When Ba2ZnGa4Si3 in P-4m2, tetragonal is calculated with DFT-r2SCAN, the product of resistivity and electron mean free path along the least favourable axis is 166 ×10⁻¹⁶ Ω m².
When MgAgAuGa in F-43m is calculated with DFT-r2SCAN, the bulk modulus B is 95 GPa.
When Ta4RhNi in I422, tetragonal is calculated with DFT-r2SCAN, the C33 is 413.6 GPa, the C44 is 86.05 GPa, the Poisson's ratio (Hill) is 0.349, the polycrystalline longitudinal elastic wave velocity v_l is 4.744 km s⁻¹, the transverse sound velocity v_t of the polycrystalline aggregate is 2.282 km s⁻¹ and the θ_D^el is 301.7 K.
We ran rSCAN on Ca substituting for In in wolframite-type InVO4 in P2/c (1 in 4) (remark: doubtful: it includes the strain energy of another functional's geometry) and found that its energy of substitution is -1.44 eV.
When K2(O2)Cl2 in P-3m1, trigonal is calculated with r²SCAN+rVV10, the cell volume per atom is 26.0 Å³ per atom.
We ran DFT-r2SCAN on BaPt2Ga in R-3m, rhombohedral and found that its ħω_p is 4.76 eV, its root-mean-square Fermi velocity is 6.86 ×10⁵ m/s, its figure of merit ρ_0λ is 16.4 ×10⁻¹⁶ Ω m², its minimum plasma frequency is 2.26 eV, its maximum plasma frequency is 5.61 eV and its ρλ product along the best axis is 12.3 ×10⁻¹⁶ Ω m².
When N-site Cl (Cl_{N}) in Ta3N5 in Cmcm, orthorhombic (on the 8f position with (x, y, z) = (0, 0.05, 0.12)) is calculated with r²SCAN with HSE06 band edges (remark: further charges may be stable), the charge-state transition level (+2/+1) referenced to the VBM is 2.22 eV, the charge-state transition level (+2/+1) under the CBM is 0.01 eV, the charge-state transition level (+1/0) referenced to the VBM is 2.23 eV and the charge-state transition level (+1/0) under the CBM is 0.00 eV.
We ran DFT-HSE06 on YCd2SbO6 in R3, rhombohedral ([0001]–[11-20] shear strain: +1.5%) and found that its lowest optical-branch frequency at the BZ center (negative for an imaginary mode) is 88.32 cm-1.
When BaRhTeO6 in P312, trigonal is calculated with DFT-r2SCAN, the bulk modulus B is 98 GPa.
We ran r²SCAN+rVV10 on AlSe2 in C2/m, monoclinic (remark: elastically unstable) and found that its C11 is 89.1 GPa, its C12 is 6.3 GPa, its C13 is 10.6 GPa, its C22 is 161 GPa, its C23 is 3.4 GPa and its C33 is 29.0 GPa.
When Rh4IrIn5 in P4/mmm, tetragonal is calculated with DFT-r2SCAN, the ħω_p (intraband, unscreened) is 5.10 eV, the unscreened plasma energy (minimum over polarisation directions) is 4.65 eV, the first (lowest) plasmon energy is 11.93 eV, the solar absorptance α_s (opaque) is 45 %, the VLT (10 nm film) is 31 % and the hyperbolic window width is 0.00 eV.
We ran DFT-r2SCAN on Mn4FeC2 in C2, monoclinic and found that its ħω_p is 1.65 eV, its root-mean-square Fermi velocity is 1.40 ×10⁵ m/s, its figure of merit ρ_0λ is 27.6 ×10⁻¹⁶ Ω m², its minimum plasma frequency is 1.51 eV, its maximum plasma frequency is 1.89 eV and its ρλ product along the best axis is 22.2 ×10⁻¹⁶ Ω m².
We ran DFT-r2SCAN on Pd4In in C2/m, monoclinic and found that its Pd 4d contribution to N(E_F) in states per eV per Pd atom is 0.32, its In 5s contribution to N(E_F) in states per eV per In atom is 0.061 and its In 5p contribution to N(E_F) in states per eV per In atom is 0.26.
We ran DFT-r2SCAN on TiFeRuGe in F-43m (at 300 K) and found that its ω at 50% κ_ph accumulation (100 nm grains) is 140 cm-1 and its ω at 90% κ_ph accumulation (100 nm grains) is 250 cm-1.
We ran r²SCAN+rVV10 on WPbS2Se2 in P3m1 and found that its ρ_calc is 7.465 g cm⁻³, its nearest-neighbor distance averaged over all atoms is 2.608 angstrom, its cell parameter a is 3.593 angstrom, its cell length c is 12.20 angstrom and its ⟨d⟩ from the Pb site to its 6 NNs is 2.634 angstrom.
We ran r²SCAN+rVV10 on Na2TlAgCl6 in R3, rhombohedral and found that its average Bader volume of Na is 9.2 Å3, its average Bader volume of Tl is 18.1 Å3, its average Bader volume of Ag is 19.1 Å3 and its average Bader volume of Cl is 31.3 Å3.
We ran DFT-r2SCAN on CrMn2CoN in P4/mmm, tetragonal and found that its σ_abs/V for a small spherical nanoparticle in water at λ = 400–700 nm is 15 μm²/μm³ and its σ_abs/V for a small spherical nanoparticle in water at λ = 700–1350 nm is 5.5 μm²/μm³.
We ran DFT-r2SCAN on a HfNiCuIn(100) slab in F-43m, cubic (HfIn termination above NiCu and, on the other side, NiCu termination above HfIn) and found that its average surface energy is 2.03 J m⁻² and its mean direction-averaged surface stress (tensile positive) is 2.5 N/m.
When SrMgF4 in Cmc21, orthorhombic is calculated with DFT-r2SCAN, the frequency of the most intense IR-active phonon is 290 cm-1, the absolute infrared intensity of the most intense band is 230 km/mol, the total IR intensity is 1426 km/mol and the maximum polar-mode LO frequency ω_LO is 575 cm-1.
When HfO2-Lu2O3-Al2O3 glass (molar ratio 84.4:9.2:6.4) is calculated with r²SCAN+rVV10 (remark: a learned potential made the glass), the harmonic heat capacity at 100 K is 0.120 J/(g K), the harmonic heat capacity at 150 K is 0.177 J/(g K), the harmonic heat capacity at 200 K is 0.222 J/(g K), the harmonic heat capacity at 250 K is 0.257 J/(g K), the harmonic heat capacity at 300 K is 0.282 J/(g K) and the harmonic heat capacity at 400 K is 0.315 J/(g K).
When LiScAuAl in F-43m, cubic is calculated with SCAN0, the calculated energy band gap is 1.34 eV.
We ran LC-ωPBE on Hf2N2S in I4/mmm, tetragonal and found that its calculated energy band gap is 7.72 eV.
We ran DFT-HSE06 on La2HCl3 in C2/m, monoclinic and found that its calculated min. direct gap is 0.59 eV.
When Cd on Ag's site in AgCd2AlO4 in I-42m (in equilibrium with the phases into which the crystal would decompose) is calculated with r²SCAN with HSE06 band edges (remark: further charges may be stable; Its formation energy is below zero at every Fermi level, so either the crystal takes up this defect in bulk, or a competing phase that would limit it isn't listed), the formation energy at the VBM for charge state +1 is -1.48 eV.
We ran PET-OMAD-S (machine-learned potential) on a hcp Ca(0001) slab in P63/mmc, hexagonal (19.2 Å thick) and found that its specific surface energy is 0.40 J m⁻².
We ran DFT-r2SCAN on ZrRhIrSn in I-4m2 and found that its modulus of elasticity in shear is 77.4 GPa, its Young's modulus is 206 GPa, its Poisson ratio is 0.33, its ρ_calc is 12.3 g cm⁻³, its incompressibility K is 202 GPa and its universal anisotropic index is 0.70.
When LaRu2SiAs in I4mm, tetragonal (under biaxial strain of +0.5% in the (001) plane) is calculated with optB88-vdW, the cell volume per atom is 18.7 Å³ per atom.
When CdNpO4 in Cmmm, orthorhombic is calculated with DFT-r2SCAN, the energy above hull (E_hull) is 0.0 meV per atom, the cohesive energy is 5.28 eV per atom, the ρ_calc is 8.15 g cm⁻³ and the E_form (SOC) is -2.517 eV per atom.
We ran rVV10 on Pb2S3 in R-3m (on the lattice of Sn2S3) and found that its lowest optical-branch frequency at the BZ center (negative for an imaginary mode) is 41.25 cm-1.
When CaSiP2 in C2/c, monoclinic is calculated with DFT-HSE06, the calculated min. direct gap is 1.68 eV and the calculated energy gap including spin-orbit interaction is 1.64 eV.
We ran DFT-r2SCAN on SrGd2O4 in Pnma, orthorhombic and found that its C44 is 66.9 GPa, its C55 is 54.5 GPa and its C66 is 54.4 GPa.
We ran DFT-HSE06 on the (0001) surface of BaBi2O6 in P-31m (ending in half a plane of Ba over 3 O, from the bulk band edges) and found that its VBM depth below vacuum is 6.05 eV.